Computed values

- RhCaSr₃ [No. 46]: r²SCAN position of the reflectivity dip 520 nm, minimum reflectance of the dip 46 %
- VWMoRu [F-43m]: r²SCAN position of the reflectivity dip 670 nm, minimum reflectance of the dip 59 %
- Y₈As₃Te₄Se [No. 166]: r²SCAN+rVV10 position of the reflectivity dip 650 nm, minimum reflectance of the dip 19 %
- MgAg2Zn [Fm-3m]: r²SCAN position of the reflectivity dip 540 nm, minimum reflectance of the dip 36 %
- La2Zn7Al [P-4m2]: r²SCAN position of the reflectivity dip 690 nm, minimum reflectance of the dip 54 %
- Fe2GaSi [Pm-3m]: r²SCAN position of the reflectivity dip 460 nm, minimum reflectance of the dip 40 %
- V₂TiB₂ [No. 127]: r²SCAN position of the reflectivity dip 460 nm, minimum reflectance of the dip 49 %
- NdLi₃Sb₂ [No. 164]: r²SCAN position of the reflectivity dip 520 nm, minimum reflectance of the dip 36 %
- Sn₄TaTi [No. 140]: r²SCAN position of the reflectivity dip 410 nm, minimum reflectance of the dip 46 %
- Ca3Au2Ga [P4/mmm]: r²SCAN position of the reflectivity dip 560 nm, minimum reflectance of the dip 48 %
- Ag₂Cu₉La [No. 166]: r²SCAN position of the reflectivity dip 460 nm, minimum reflectance of the dip 54 %
- GaMnMoC [No. 187]: r²SCAN position of the reflectivity dip 530 nm, minimum reflectance of the dip 44 %
- Ga₂Zn₈Ag [No. 12]: r²SCAN position of the reflectivity dip 430 nm, minimum reflectance of the dip 77 %
- Ga₅Au₃Y₂ [No. 115]: r²SCAN position of the reflectivity dip 410 nm, minimum reflectance of the dip 50 %
- SnPtNi₂ [No. 225]: r²SCAN position of the reflectivity dip 460 nm, minimum reflectance of the dip 37 %
- SrZn7Al5 [Imm2]: r²SCAN position of the reflectivity dip 500 nm, minimum reflectance of the dip 75 %